Task: estimate the r²SCAN result for La2Ni3PtAs4 in P-4m2.
Answer: computed E_gap with SO coupling 0.00 eV